Computed values

Within ensemble Monte Carlo (on r2SCAN's valleys corrected by HSE06), chalcopyrite MgSnAs₂ is found to have a fall of the electrons' velocity between the field of its maximum and twice that field at 600 K of 33 %, a maximum drift velocity of electrons at 600 K of 1.16 10⁷ cm/s, a field at which electrons reach 90% of their maximum velocity at 600 K of 8.3 kV/cm, an electron mobility along the field by Monte Carlo at 600 K of 1500 cm²/(V s), a field at the electrons' peak velocity at 600 K of 12 kV/cm and a mean energy of electrons at 100 kV/cm and 600 K of 0.656 eV.